Formula  Symmetry  System  experimental value  Functional  Result
NaPt6Zn5  #139  -  -  DFT (r2SCAN)  density 14.49 g/cm³; energy above competing phases 68 meV/atom; cohesive energy 4.07 eV/atom; states at Fermi level 0.25 per eV per atom
Ba5Nb2O10  #36  -  -  DFT (r2SCAN)  density 5.88 g/cm³; cohesive energy 6.12 eV/atom
Cs2F6KSc  #225  -  -  DFT (r2SCAN)  density 3.99 g/cm³; energy above competing phases -42 meV/atom; cohesive energy 4.75 eV/atom
CaFeI7Sb  #2  -  -  r2SCAN+rVV10  density 4.75 g/cm³; energy above competing phases 66 meV/atom; cohesive energy 2.75 eV/atom
BeCu2SiTe4  #82  -  -  DFT (r2SCAN)  density 5.59 g/cm³; energy above competing phases 5 meV/atom; cohesive energy 3.37 eV/atom
Na3Hg2  P42/mnm  no spin  Na3Hg2 (Na3Hg2 type, P42/mnm): density 5.66 g/cm³ (X-ray density from lattice parameters)  DFT (PBE)  density 5.41 g/cm³; cohesive energy 0.95 eV/atom; states at Fermi level 0.43 per eV per atom
Cr2F6Rb  #227  -  -  DFT (PBE)  density 3.45 g/cm³; energy above competing phases 19 meV/atom; cohesive energy 4.38 eV/atom; states at Fermi level 0.37 per eV per atom
AgCl4Li3  #65  -  -  DFT (r2SCAN)  density 3.07 g/cm³
Hf2Mg2Pd  #139  -  -  DFT (PBEsol)  density 8.54 g/cm³; states at Fermi level 0.94 per eV per atom
C3CaPt6  #187  -  -  DFT (r2SCAN)  density 13.34 g/cm³; cohesive energy 5.66 eV/atom; states at Fermi level 0.40 per eV per atom
CoLa2N3  #71  -  -  r2SCAN+rVV10  density 7.16 g/cm³; cohesive energy 5.77 eV/atom; states at Fermi level 0.235 per eV per atom
CaN2  #139  -  -  DFT (PBEsol)  density 3.05 g/cm³; states at Fermi level 0.42 per eV per atom
Al3Cl13Cs2Li2  #1  -  -  r2SCAN+rVV10  density 2.52 g/cm³; cohesive energy 3.70 eV/atom
CsTaTe3  #194  -  -  r2SCAN+rVV10  density 6.50 g/cm³; cohesive energy 4.07 eV/atom; states at Fermi level 0.359 per eV per atom
Li2NiF4  P1  -  Li2NiF4 (inverse spinel, Fd-3m): density 3.44 g/cm³  DFT (r2SCAN)  density 3.51 g/cm³; energy above competing phases 29 meV/atom; cohesive energy 4.37 eV/atom
I3LaLi2  #166  -  -  r2SCAN+rVV10  density 5.23 g/cm³; energy above competing phases 33 meV/atom; cohesive energy 3.28 eV/atom; states at Fermi level 0.21 per eV per atom
BiOSe2Y  #164  -  -  r2SCAN+rVV10  density 6.79 g/cm³; energy above competing phases 46 meV/atom; cohesive energy 4.94 eV/atom
B2OsSc  #62  -  -  DFT (r2SCAN)  density 9.47 g/cm³; cohesive energy 6.87 eV/atom; states at Fermi level 0.31 per eV per atom
GeTe  #215  -  GeTe (rhombohedral, R3m): density 6.19 g/cm³  r2SCAN+D4  density 6.34 g/cm³
S4TaTl3  #173  -  -  DFT (r2SCAN)  density 5.55 g/cm³; energy above competing phases 13 meV/atom; cohesive energy 4.06 eV/atom
EuMg2NbN4  Fmm2  -  -  DFT (r2SCAN)  density 5.42 g/cm³; energy above competing phases 101 meV/atom; cohesive energy 5.00 eV/atom
Fe3Li4NiO8  #12  -  -  r2SCAN+U  density 4.43 g/cm³; energy above competing phases 32 meV/atom
BeF2  #152  -  BeF2 (amorphous, glass): density 1.99 g/cm³; BeF2 (phase not stated): cohesive energy 5.187 eV per atom  DFT (PBE)  density 1.85 g/cm³; energy above competing phases -1924 meV/atom; cohesive energy 5.27 eV/atom
SrAu2  P6/mmm  -  -  r2SCAN+rVV10  density 10.74 g/cm³; energy above competing phases 10 meV/atom; cohesive energy 3.93 eV/atom; states at Fermi level 0.29 per eV per atom
F4FeRb  #123  -  -  r2SCAN+U  density 3.71 g/cm³; energy above competing phases 14 meV/atom
In2Se4Zn  #82  -  density 5.36 g/cm³ (tetragonal, directly measured, not X-ray)  r2SCAN+rVV10  density 5.41 g/cm³; energy above competing phases -19 meV/atom; cohesive energy 3.28 eV/atom
LiS8Sc5  #2  -  -  DFT (r2SCAN)  density 2.82 g/cm³; cohesive energy 5.38 eV/atom
AcAlSi  P-6m2  -  -  DFT (PBE)  density 6.23 g/cm³; energy above competing phases -89 meV/atom; cohesive energy 4.47 eV/atom; states at Fermi level 0.23 per eV per atom
Ag4In3Sn2  P63/mmc  -  -  DFT (r2SCAN)  density 8.01 g/cm³; energy above competing phases 79 meV/atom; cohesive energy 2.77 eV/atom; states at Fermi level 0.34 per eV per atom
B5Ba2ClO9  #5  -  B5Ba2ClO9 (Pnn2): density 3.75 g/cm³ (Eu-doped)  DFT (r2SCAN)  density 3.84 g/cm³; energy above competing phases 10 meV/atom; cohesive energy 6.50 eV/atom
BPt8Rh  #160  -  -  DFT (r2SCAN)  density 19.40 g/cm³; cohesive energy 5.78 eV/atom; states at Fermi level 1.39 per eV per atom
NiSe36Sn17  #164  -  -  r2SCAN+rVV10  density 5.83 g/cm³; energy above competing phases 12 meV/atom; cohesive energy 3.41 eV/atom